At the PET-MAD, harmonic, on a structure that the potential relaxed and DFT didn't level, Y3S5 [P2_1/c, no. 14] shows a first phononic band gap edge ratio from a machine-learned interatomic potential (upper/lower, 1 when there is no gap) of 1.12, a ZPE (MLIP) of 37.7 meV atom⁻¹ and a vibrational contribution to the entropy at T = 298 K (ML potential) of 230.4 J/(mol K).
According to PET-MAD, harmonic, on a structure that the potential relaxed and DFT didn't, La3Rh2Pt [P63/mmc] (at: M) has a first phononic band gap edge ratio from a machine-learned interatomic potential (upper/lower, 1 when there is no gap) of 1, a ZPE (MLIP) of 18.3 meV atom⁻¹, a vibrational contribution to the entropy at T = 298 K (ML potential) of 270.6 J/(mol K) and a softest M-point phonon frequency from a machine-learned force field (MLFF, imaginary given as negative) of 54 cm^-1.
At the PET-MAD, harmonic, on a structure that the potential relaxed and DFT didn't level, K3SrF5 [P21/m] shows a first phononic band gap edge ratio from a machine-learned interatomic potential (upper/lower, 1 when there is no gap) of 1, a ZPE (MLIP) of 33.1 meV atom⁻¹ and a vibrational contribution to the entropy at T = 298 K (ML potential) of 289.8 J/(mol K).
At the PET-MAD, harmonic, on a structure that the potential relaxed and DFT didn't level, Y2Cu2MgS5 [C2/m, no. 12] shows a first phononic band gap edge ratio from a machine-learned interatomic potential (upper/lower, 1 when there is no gap) of 1, a ZPE (MLIP) of 35.0 meV atom⁻¹ and a vibrational contribution to the entropy at T = 298 K (ML potential) of 319 J/(mol K).
According to a learned potential, harmonic, on a structure that the potential relaxed and DFT didn't, LaMg11Zn [C2/m] (element: La) has a first phononic band gap edge ratio from a machine-learned interatomic potential (upper/lower, 1 when there is no gap) of 1, a ZPE (MLIP) of 31.1 meV atom⁻¹, a vibrational contribution to the entropy at T = 298 K (ML potential) of 434 J/(mol K), an average vibrational frequency of La from a machine-learning potential of 81 cm^-1 and a one-dimensional root-mean-square displacement of lanthanum at 298 K (MLIP) of 0.101 Å.
According to a learned potential, harmonic, on a structure that the potential relaxed and DFT didn't, YSbTe [Pnma] has a first phononic band gap edge ratio from a machine-learned interatomic potential (upper/lower, 1 when there is no gap) of 1, a ZPE (MLIP) of 22.6 meV atom⁻¹ and a vibrational contribution to the entropy at T = 298 K (ML potential) of 120.6 J/(mol K).
According to PET-OMat, harmonic, on a structure that the potential relaxed and DFT didn't, CaMn2GeN4 [I-42m] has a first phononic band gap edge ratio from a machine-learned interatomic potential (upper/lower, 1 when there is no gap) of 1.13, a ZPE (MLIP) of 65.6 meV atom⁻¹ and a vibrational contribution to the entropy at T = 298 K (ML potential) of 148.8 J/(mol K).
At the a learned potential, harmonic, on a structure that the potential relaxed and DFT didn't level, Sr2Bi2O2Se3 [C2/m, no. 12] shows a first phononic band gap edge ratio from a machine-learned interatomic potential (upper/lower, 1 when there is no gap) of 1.58, a ZPE (MLIP) of 31.5 meV atom⁻¹ and a vibrational contribution to the entropy at T = 298 K (ML potential) of 341.1 J/(mol K).
At the a learned potential, harmonic, on a structure that the potential relaxed and DFT didn't level, MgGeV2O8 [C2/m, no. 12] shows a first phononic band gap edge ratio from a machine-learned interatomic potential (upper/lower, 1 when there is no gap) of 1.17, a ZPE (MLIP) of 80.7 meV atom⁻¹ and a vibrational contribution to the entropy at T = 298 K (ML potential) of 190 J/(mol K).
At the a learned potential, harmonic, on a structure that the potential relaxed and DFT didn't level, Ni3Ge2 [Pnma, no. 62] shows a first phononic band gap edge ratio from a machine-learned interatomic potential (upper/lower, 1 when there is no gap) of 1, a ZPE (MLIP) of 34.4 meV atom⁻¹ and a vibrational contribution to the entropy at T = 298 K (ML potential) of 155.0 J/(mol K).
At the PET-OMat, harmonic, on a structure that the potential relaxed and DFT didn't level, Hf2GeN4 [Pnma] shows a first phononic band gap edge ratio from a machine-learned interatomic potential (upper/lower, 1 when there is no gap) of 1.13, a ZPE (MLIP) of 70.8 meV atom⁻¹ and a vibrational contribution to the entropy at T = 298 K (ML potential) of 128.8 J/(mol K).
According to PET-MAD, harmonic, on a structure that the potential relaxed and DFT didn't, Bi2PtO6 [P312, no. 149] has a first phononic band gap edge ratio from a machine-learned interatomic potential (upper/lower, 1 when there is no gap) of 1.42, a ZPE (MLIP) of 60.2 meV atom⁻¹ and a vibrational contribution to the entropy at T = 298 K (ML potential) of 209.7 J/(mol K).
At the a learned potential, harmonic, on a structure that the potential relaxed and DFT didn't level, TiTaSi [Fmmm] shows a first phononic band gap edge ratio from a machine-learned interatomic potential (upper/lower, 1 when there is no gap) of 1.08, a ZPE (MLIP) of 45.2 meV atom⁻¹ and a vibrational contribution to the entropy at T = 298 K (ML potential) of 76.5 J/(mol K).
According to PET-MAD, harmonic, on a structure that the potential relaxed and DFT didn't, NbAl2C3 [R-3m] has a first phononic band gap edge ratio from a machine-learned interatomic potential (upper/lower, 1 when there is no gap) of 1.01, a ZPE (MLIP) of 86.1 meV atom⁻¹ and a vibrational contribution to the entropy at T = 298 K (ML potential) of 87.0 J/(mol K).
At the a learned potential, harmonic, on a structure that the potential relaxed and DFT didn't level, PbReO4F [P-1] shows a first phononic band gap edge ratio from a machine-learned interatomic potential (upper/lower, 1 when there is no gap) of 2.05, a ZPE (MLIP) of 60.6 meV atom⁻¹ and a vibrational contribution to the entropy at T = 298 K (ML potential) of 203.7 J/(mol K).
At the PET-MAD, harmonic, on a structure that the potential relaxed and DFT didn't level, W2Te3 [Cm, no. 8] shows a first phononic band gap edge ratio from a machine-learned interatomic potential (upper/lower, 1 when there is no gap) of 1, a ZPE (MLIP) of 23.1 meV atom⁻¹ and a vibrational contribution to the entropy at T = 298 K (ML potential) of 202.5 J/(mol K).